* PbTiO3 (space group R-3): r²SCAN energy above hull (E_hull) 20 meV/atom, energy of cohesion 5.73 eV/atom, theoretical density 6.15 g/cc, ΔE_f with SOC -2.473 eV/atom [experiment: PbTiO3 (macedonite, P4mm): formation enthalpy = -1198.7 kJ/mol (298.15 K); PbTiO3 (tetragonal, P4mm): density = 7.94 g/cm³ (calculated from crystal structure)]
* AgInW2O8 (space group C2/c): r²SCAN energy above hull (E_hull) 0.0 meV/atom, energy of cohesion 5.64 eV/atom, theoretical density 7.96 g/cc, ΔE_f with SOC -1.972 eV/atom
* Ca2BiMnO6 (space group Cmc21): r²SCAN+U energy above hull (E_hull) 44 meV/atom, theoretical density 5.04 g/cc, ΔE_f with SOC -2.246 eV/atom
* UO2Br (space group Cmcm): r²SCAN+rVV10 energy above hull (E_hull) 0.0 meV/atom, energy of cohesion 6.24 eV/atom, theoretical density 7.00 g/cc, ΔE_f with SOC -2.981 eV/atom
* Fe2OF2 (space group C2/c): r²SCAN+U energy above hull (E_hull) 43 meV/atom, theoretical density 4.69 g/cc
* RbH2PO3Se (space group Cm): r²SCAN energy above hull (E_hull) 0.0 meV/atom, energy of cohesion 4.06 eV/atom, theoretical density 3.17 g/cc
* GdScGe2O7 (space group C2): r²SCAN energy above hull (E_hull) 3 meV/atom, energy of cohesion 6.02 eV/atom, theoretical density 5.24 g/cc
* Na4CaH6 (space group Cmcm): r²SCAN energy above hull (E_hull) 36 meV/atom, energy of cohesion 2.21 eV/atom, theoretical density 1.53 g/cc
* NbVO4 (space group P2/c): r²SCAN+U energy above hull (E_hull) 0.0 meV/atom, theoretical density 5.26 g/cc
* CaSeO4 (space group P6_422): r²SCAN energy above hull (E_hull) 21 meV/atom, energy of cohesion 4.46 eV/atom, theoretical density 3.09 g/cc [experiment: CaSeO4 (tetragonal, I41/a): density = 3.93 g/cm³]
* Nb3Br7Cl (space group P3m1): r²SCAN+rVV10 energy above hull (E_hull) 5 meV/atom, energy of cohesion 4.09 eV/atom, theoretical density 5.20 g/cc
* CsCdUTe3 (space group Cmcm): r²SCAN+rVV10 energy above hull (E_hull) 0.0 meV/atom, energy of cohesion 3.65 eV/atom, theoretical density 6.24 g/cc, ΔE_f with SOC -1.012 eV/atom
* In2PoSe2 (space group I4_1md): r²SCAN+rVV10 energy above hull (E_hull) 1 meV/atom, energy of cohesion 3.17 eV/atom, theoretical density 5.81 g/cc, ΔE_f with SOC -0.519 eV/atom
* AgAlGeSe4 (space group I-4): r²SCAN+rVV10 energy above hull (E_hull) 0.0 meV/atom, energy of cohesion 3.66 eV/atom, theoretical density 5.00 g/cc
* YIn3Se4 (space group R-3m): r²SCAN+rVV10 energy above hull (E_hull) 69 meV/atom, energy of cohesion 3.91 eV/atom, theoretical density 5.76 g/cc
* Ba2ZnPN (space group P21/m): r²SCAN+rVV10 energy above hull (E_hull) 30 meV/atom, energy of cohesion 3.83 eV/atom, theoretical density 5.18 g/cc
* BaPr2CuO5 (space group P4/mbm): r²SCAN+U (remark: 4f levels left out) energy above hull (E_hull) 0.0 meV/atom, theoretical density 6.95 g/cc, total moment (4f moments not included) 1 μB per formula unit
* BiCrO3 (space group R-3c): r²SCAN+U energy above hull (E_hull) 48 meV/atom, theoretical density 8.86 g/cc, ΔE_f with SOC -1.728 eV/atom [experiment: BiCrO3 (perovskite, C2/c): density = 8.715 g/cm³ (from unit-cell volume)]
* MgGa4O7 (space group C2/c): r²SCAN energy above hull (E_hull) 41 meV/atom, energy of cohesion 4.97 eV/atom, theoretical density 4.68 g/cc
* Rb2Yb2BiP (space group P4mm): r²SCAN+rVV10 energy above hull (E_hull) 122 meV/atom, energy of cohesion 2.90 eV/atom, theoretical density 5.77 g/cc, ΔE_f with SOC -0.832 eV/atom
* CsCuRhBr6 (space group C2): r²SCAN+rVV10 energy above hull (E_hull) 83 meV/atom, energy of cohesion 2.97 eV/atom, theoretical density 4.32 g/cc
* Cs3Cr2H9 (space group P6_3/mmc): r²SCAN energy above hull (E_hull) 0.0 meV/atom, energy of cohesion 2.40 eV/atom, theoretical density 3.18 g/cc
* FePtPaO6 (space group P-31c): r²SCAN+U energy above hull (E_hull) 135 meV/atom, theoretical density 8.91 g/cc, ΔE_f with SOC -2.138 eV/atom
* C7H8ClNO3S (space group Cc): r²SCAN+rVV10 energy above hull (E_hull) 217 meV/atom, energy of cohesion 4.69 eV/atom, theoretical density 1.76 g/cc